compound & symmetry & theory & cell volume per atom [Å^3/atom] \\
\hline
PtZnSi4N4 & P42/mcm, tetragonal & r²SCAN+rVV10 & 28.5 \\